Q: What does DFT (r2SCAN) give for Mg₁₁V₁₀O₂₁ (space group C2/m)?
A: The net magnetic moment is 0.00 μB/atom.

Task: estimate the DFT (r2SCAN) result for FeMn2Co3Pt4 (space group Amm2).
Answer: formation energy -0.24 eV/atom